DFT results

La4Al3Si (Pmm2) was studied in r²SCAN, where its logarithmic derivative of the magnetic moment with respect to volume equals 0.73 and its B equals 50.0 GPa.
Within r²SCAN, the Ta-Mo-Cr compound Ta5Mo4Cr (P4/mmm, tetragonal) is found to have a logarithmic derivative of the magnetic moment with respect to volume of 9.60 and a B of 218 GPa.
Within r²SCAN, the Ba-Sr-Zn compound BaSrZn (I4mm, tetragonal) is found to have a logarithmic derivative of the magnetic moment with respect to volume of 2.37.
Within r2SCAN+rVV10, the Y-Pd-Bi compound Y6PdBi2 (P-62m, hexagonal) is found to have a logarithmic derivative of the magnetic moment with respect to volume of 0.35 and a B of 63.1 GPa.
Within r2SCAN+U, BiFeSbO6 (P-3) is found to have a logarithmic derivative of the magnetic moment with respect to volume of -0.02 and a B of 153 GPa.
Within r²SCAN, the Sc-Co-Ga compound Sc4Co3Ga (P4/mmm, tetragonal) is found to have a logarithmic derivative of the magnetic moment with respect to volume of 1.68 and a B of 94.9 GPa.
the Co-Rh-Ga compound CoRh5Ga6 (Immm, orthorhombic) was studied in r²SCAN, where its logarithmic derivative of the magnetic moment with respect to volume equals 2.08 and its B equals 200 GPa.
Within r²SCAN, the V-Mn-Ni-Pt compound VMnNiPt (Pmmm, orthorhombic) is found to have a logarithmic derivative of the magnetic moment with respect to volume of 1.11 and a B of 178 GPa.
Within r²SCAN, Sr8Rh3TaO16 (I-4) is found to have a logarithmic derivative of the magnetic moment with respect to volume of 0.26 and a B of 138 GPa.
Within r²SCAN, La10NiSi5 (Fmm2) is found to have a logarithmic derivative of the magnetic moment with respect to volume of 3.45 and a B of 48.0 GPa.
Within r²SCAN, the Mn-Fe compound MnFe2 (Cmcm, orthorhombic) is found to have a logarithmic derivative of the magnetic moment with respect to volume of 0.48 and a B of 129 GPa.
MnRhAs2 (manganese rhodium arsenide) (Pmc21, orthorhombic) was studied in r²SCAN, where its logarithmic derivative of the magnetic moment with respect to volume equals 1.22 and its B equals 91.8 GPa.